First-principles data

P63/mmc AlTi4N3(0001) on R-3m Bi(0001) by r2SCAN+rVV10 → work of separation 1.78 J/m², shortest distance across 2.73 Å, contact potential 0.781 eV